Calculated properties

Sr2(CN2)Cl2 [C2/m], N vacancy | DD-RSH-CAM | charge-state transition level (+1/0) referenced to the VBM: 5.38 eV | charge-state transition level (+1/0) under the CBM: 1.74 eV | charge-state transition level (0/-1) referenced to the VBM: 6.07 eV | charge-state transition level (0/-1) under the CBM: 1.05 eV | charge-state transition level (-1/-2) referenced to the VBM: 6.70 eV | charge-state transition level (-1/-2) under the CBM: 0.43 eV